PET-OMat-S (machine-learned potential) predicts that Hf2C (P-31m) has a lowest zone-centre optic mode frequency (negative when imaginary) of 97.42 cm^-1.
DFT-r2SCAN gives Sc2GeSe (R-3m) (+1.12% shear strain between [0001] and [1-100]) a lowest zone-centre optic mode frequency (negative when imaginary) of 142.8 cm^-1.
DFT-r2SCAN predicts that AlTaO4 (C2/m) (on the lattice of GaTaO4) has a lowest zone-centre optic mode frequency (negative when imaginary) of 97.63 cm^-1, an average electronic part of the relative permittivity of 3.647 and a zero-frequency electronic refractive index (directional average) of 1.910.
r²SCAN+D3(BJ) predicts that Cs3RbTe2 (P-4m2) has a lowest zone-centre optic mode frequency (negative when imaginary) of 36.67 cm^-1, an average electronic part of the relative permittivity of 3.302, a zero-frequency electronic refractive index (directional average) of 1.817 and an optical anisotropy Δn (n_e − n_o) of 0.001.
DFT-PBEsol gives GeSi7C2 (R3m) (-3% biaxial strain in the (0001) plane) a lowest zone-centre optic mode frequency (negative when imaginary) of 63.94 cm^-1.
DFT-r2SCAN predicts that CaLiLuIn (F-43m) has a lowest zone-centre optic mode frequency (negative when imaginary) of 99.41 cm^-1.
DFT-PBEsol predicts that Al3BNP3 (Cm) (at 4 GPa) has a lowest zone-centre optic mode frequency (negative when imaginary) of 86.12 cm^-1.
DFT-HSE06 predicts that In2Ga2N3As (P3m1) has a lowest zone-centre optic mode frequency (negative when imaginary) of 51.00 cm^-1.
DFT-PBEsol predicts that Ni2CuAl3 (Cmmm) has a lowest zone-centre optic mode frequency (negative when imaginary) of 79.29 cm^-1.
HSE06+D3 predicts that BeS (P-3m1) (on the lattice of BeSe) has a lowest zone-centre optic mode frequency (negative when imaginary) of 168.2 cm^-1.
DFT-HSE06 predicts that Ta2Ag (P4/nmm) has a lowest zone-centre optic mode frequency (negative when imaginary) of 82.13 cm^-1.
DFT-r2SCAN gives IrRhAgGa (F-43m) a lowest zone-centre optic mode frequency (negative when imaginary) of 129.1 cm^-1.
DFT-r2SCAN predicts that Ta2Co (I4/mcm) has a lowest zone-centre optic mode frequency (negative when imaginary) of 90.03 cm^-1.
DFT-r2SCAN gives Sr2RuHgO6 (C2/m) a lowest zone-centre optic mode frequency (negative when imaginary) of -93.32 cm^-1.
DFT-PBEsol gives Ta2W5 (R-3m) a lowest zone-centre optic mode frequency (negative when imaginary) of 135.7 cm^-1.
vdW-DF gives Ba2CuZn (R3m) a lowest zone-centre optic mode frequency (negative when imaginary) of 49.26 cm^-1.
DFT-HSE06 predicts that Pt2SSe (P-4m2) has a lowest zone-centre optic mode frequency (negative when imaginary) of 103.7 cm^-1.
HSE12 gives HfTaCu (P4/nmm) a lowest zone-centre optic mode frequency (negative when imaginary) of 72.00 cm^-1.
DFT-PBEsol predicts that Mg2SnHg3Se3Te3 (Cm) has a lowest zone-centre optic mode frequency (negative when imaginary) of 26.67 cm^-1.
DFT-r2SCAN predicts that SrMgPO4F (C2/c) (on the lattice of CaMgPO4F) has a lowest zone-centre optic mode frequency (negative when imaginary) of 39.18 cm^-1, an average electronic part of the relative permittivity of 2.656 and a zero-frequency electronic refractive index (directional average) of 1.630.
DFT-r2SCAN predicts that CaY2SnO6 (R3) (+1.5% biaxial strain in the (10-10) plane) has a lowest zone-centre optic mode frequency (negative when imaginary) of 146.8 cm^-1.
SG4 gives B2 PdAl (Pm-3m) (+1.2% biaxial strain in the (001) plane) (remark: doubtful: the k-mesh, or the interpolation on it, may be too coarse) a lowest zone-centre optic mode frequency (negative when imaginary) of 237.0 cm^-1.
PBEsol+D3 predicts that Ba4BiTe2Br (I4/mmm) has a lowest zone-centre optic mode frequency (negative when imaginary) of 35.65 cm^-1.
DFT-PBEsol gives Sc3Ru2Co (P4/mmm) a lowest zone-centre optic mode frequency (negative when imaginary) of 90.59 cm^-1.
MACE-MPA-0 (machine-learned potential) predicts that WGeO4 (P-421m) has a lowest zone-centre optic mode frequency (negative when imaginary) of 113.0 cm^-1.
DFT-PBEsol gives Cd3Zn4S6Se (R3m) a lowest zone-centre optic mode frequency (negative when imaginary) of 26.65 cm^-1.
DFT-PBEsol predicts that PdPtAgZn (I4/mmm) has a lowest zone-centre optic mode frequency (negative when imaginary) of 90.33 cm^-1.
DFT-r2SCAN gives Al3AsSb2 (Imm2) a lowest zone-centre optic mode frequency (negative when imaginary) of 71.54 cm^-1, a directionally averaged lattice thermal conductivity κ_L at room temperature of 43.90 W m-1 K-1 and a direction-averaged lattice contribution to the thermal conductivity at room temperature with every element isotopically pure of 45.24 W m-1 K-1.
WC gives InY2AlN4 (I-4) a lowest zone-centre optic mode frequency (negative when imaginary) of 145.4 cm^-1.
DFT-PBEsol predicts that Sc2ZrGaC (P4/mmm) (on the lattice of Sc2TiGaC) has a lowest zone-centre optic mode frequency (negative when imaginary) of 139.4 cm^-1.
MEAM (force field) predicts that L12 Pt3Al (-2.25% uniaxial strain along [111], other dimensions held) has a lowest zone-centre optic mode frequency (negative when imaginary) of 134.3 cm^-1.
DFT-r2SCAN predicts that La3AuGa2 (P4/mmm) (-0.75% biaxial strain in the (001) plane) has a lowest zone-centre optic mode frequency (negative when imaginary) of 45.75 cm^-1.